compound, space group, theory, result, measured
Ra2UAmO6, "C2/m, no. 12", r2SCAN+U, energy above the convex hull 0.0 meV/atom; calculated density 9.64 g cm⁻³, -
Cs2NaYSb2, Ibam, r2SCAN+rVV10, energy above the convex hull 0.0 meV/atom; cohesive energy 2.99 eV per atom; calculated density 4.17 g cm⁻³; ΔE_f with SOC -0.890 eV per atom, -
BaCuV2O7, "Pnma, no. 62", r²SCAN, energy above the convex hull 0.0 meV/atom; cohesive energy 5.67 eV per atom; calculated density 4.45 g cm⁻³, -
Tl2SnVBr6, "P2_1/c, no. 14", r2SCAN+U+rVV10, energy above the convex hull 41 meV/atom; calculated density 5.69 g cm⁻³; ΔE_f with SOC -0.927 eV per atom, -
U2V2O11, P21/c, r²SCAN, energy above the convex hull 12 meV/atom; cohesive energy 6.33 eV per atom; calculated density 5.18 g cm⁻³; ΔE_f with SOC -2.899 eV per atom, U2V2O11 (monoclinic): density = 5.54 g/cm³ (X-ray density)
ZnCoO(PO4), "P-1, no. 2", r2SCAN+U, energy above the convex hull 49 meV/atom; calculated density 4.55 g cm⁻³, -
ordered Sr0.25Ca0.75Se, "P4/mmm, no. 123", r2SCAN+rVV10, energy above the convex hull 18 meV/atom; cohesive energy 4.76 eV per atom; calculated density 4.03 g cm⁻³, -
IrF4, Cmce, r2SCAN+rVV10, energy above the convex hull 43 meV/atom; cohesive energy 3.78 eV per atom; calculated density 7.34 g cm⁻³; ΔE_f with SOC -1.585 eV per atom; cohesive energy with SOC 3.67 eV per atom, -
Li2Pb2CuB4O10, "C2/c, no. 15", r2SCAN+U, energy above the convex hull 3 meV/atom; calculated density 5.03 g cm⁻³; ΔE_f with SOC -2.176 eV per atom, -
Tb3Ga2, "I4/mcm, no. 140", r²SCAN, energy above the convex hull 0.0 meV/atom; calculated density 8.11 g cm⁻³, -
PaCl4F, "I4/m, no. 87", r2SCAN+rVV10, energy above the convex hull 23 meV/atom; cohesive energy 4.68 eV per atom; calculated density 3.91 g cm⁻³; ΔE_f with SOC -2.525 eV per atom, -
CsGeH, "P2_1/m, no. 11", r2SCAN+rVV10, energy above the convex hull 17 meV/atom; cohesive energy 2.65 eV per atom; calculated density 4.22 g cm⁻³, -
Rb2CuV2O4(PO4)2, "P2_1/c, no. 14", r2SCAN+U, energy above the convex hull 0.0 meV/atom; calculated density 3.63 g cm⁻³, -
RbGdHgS3, "Cmcm, no. 63", r2SCAN+rVV10, energy above the convex hull 24 meV/atom; cohesive energy 4.00 eV per atom; calculated density 5.55 g cm⁻³; ΔE_f with SOC -1.491 eV per atom, -
RaMnO2, "P3_121, no. 152", r2SCAN+U, energy above the convex hull 0.0 meV/atom; calculated density 7.04 g cm⁻³; ΔE_f with SOC -2.366 eV per atom, -
MnVO4, Pc, r2SCAN+U, energy above the convex hull 43 meV/atom; calculated density 4.66 g cm⁻³, -